First-principles data

Task: estimate the r2SCAN+rVV10 with HSE06 band edges result for Pnma Pd3B(001) on I222 Ag2BaSnSe4(100) (remark: this method failed a lab check: a barrier's change between two metals on one substrate).
Answer: electron barrier 0.909 eV and hole barrier -0.0361 eV

Q: What does DFT (r2SCAN) give for Mn2Sn (P63/mmc)?
A: The unscreened plasma energy of free electrons is 3.04 eV, the lowest plasmon is 15.45 eV, the plasmonic quality −ε1/ε2 at 633 nm is 0.16, the sunlight absorbed by an opaque piece is 44 %, the daylight through a 10 nm film is 27 % and the mean interband ε2 from 800 to 2500 nm is 37.

Q: What does DFT (r2SCAN) give for CaCuAg2Al2 (Cmmm)?
A: The width of hyperbolic range is 0.00 eV and the mean interband ε2 from 800 to 2500 nm is 35.

Task: estimate the DFT (r2SCAN) result for the Ca-Mg-Zn-Sn compound CaMg2Zn2Sn2 (R-3m).
Answer: states at the Fermi level per eV per atom of its element (Ca 3d) 0.29, states at the Fermi level per eV per atom of its element (Zn 3d) 0.005, states at the Fermi level per eV per atom of its element (Sn 5s) 0.009 and states at the Fermi level per eV per atom of its element (Sn 5p) 0.15